* TeSe2 [P-3m1]: optB86b-vdW volume of the conventional unit cell (Z = 1) 80.79 Å³
* Na2Pb3ZrTe6 [C2/m]: r²SCAN+rVV10 volume of the conventional unit cell 765.1 Å³, number of atoms in the cell 24
* BaScSiF [P4/nmm]: PBEsol volume of the conventional unit cell (8 atoms) 195.3 Å³
* LaZnGe [P63/mmc]: PBEsol volume of the conventional unit cell (Z = 2) 134.0 Å³
* spinel tin nitride [Fd-3m]: TPSS volume of the conventional unit cell (56 atoms) 754.1 Å³
* InBi2 [P6/mmm]: r2SCAN volume of the conventional unit cell 93.91 Å³, number of atoms in the cell 3
* PtCoSi4 [R-3m]: PBEsol volume of the conventional unit cell (hexagonal axes) 509.3 Å³, number of atoms in the cell 36
* Rb10Ca2O7 [P1]: r2SCAN volume of the conventional unit cell 466.4 Å³, number of formula units Z 1, volume per atom 24.55 Å³